Computed values

r²SCAN+rVV10 predicts that Ho6FeBi2 in P-62m, #189 has an absorption cross section per particle volume (C_abs/V) for a small sphere immersed in water, 400 to 700 nm of 15 μm²/μm³ and an absorption cross section per particle volume (C_abs/V) for a small sphere immersed in water, 700 to 1350 nm of 6.8 μm²/μm³.
r2SCAN gives LiH (lithium hydride) in Fm-3m, #225 a K/G of 0.82, a longitudinal sound velocity of 10.8 km/s, a shear wave velocity of 7.35 km/s, an average acoustic velocity of 8.02 km/s, a T_Debye of 1192 K and a κph,min of 3.5 W/mK. As measured, it has a longitudinal speed of sound of 10.05 km/s (polycrystal, 298 K, 7Li isotope, ultrasound), a transverse speed of sound of 6.75 km/s (polycrystal, 298 K, 7Li isotope, ultrasound) and a Debye temperature of 936 K (0 to 298 K, calorimetric, average over temperature range).